DFT results

| Formula | Space group | System | Theory | Remark | Result |
|---|---|---|---|---|---|
| Cu2HgSiTe3Se | Cm | (11-1) surface, ending in half a plane of Hg over Se, from the bulk band edges | r²SCAN+rVV10 | - | surface electron affinity 4.49 eV |
| ordered Sn0.5Ge0.5Te | Pmc21 | 2D sheet, 2-layer | rVV10 | doubtful: the cells may differ in a second way, such as a distortion that only some of them made, so their differences needn't come from the stated change | surface electron affinity 3.57 eV |
| Ir2CaO6 | P-31m | (10-11) surface, top layer O, then O and Ir, from the bulk band edges | HSE06 hybrid DFT | - | surface electron affinity 4.87 eV |
| ScOCl | - | 2D sheet | r2SCAN meta-GGA | - | electron affinity 3.91 eV |
| CuPt2S4 | P2/m | (10-1) surface, ending in S over Pt2S2, from the bulk band edges | HSE06 hybrid DFT | - | surface electron affinity 5.47 eV |
| GaCu2BSe4 | I-4 | (101) surface, top layer Cu, then Se, from the bulk band edges | HSE06 hybrid DFT | - | surface electron affinity 3.40 eV |
| Sn2BaO3 | Imma | (001) surface, film 5.1 angstroms in thickness | r2SCAN meta-GGA | - | surface electron affinity 2.75 eV |
| CdCu2SiTeS3 | Cm | (111) surface, top layer S, then Si, from the bulk band edges | r2SCAN meta-GGA | - | surface electron affinity 4.08 eV |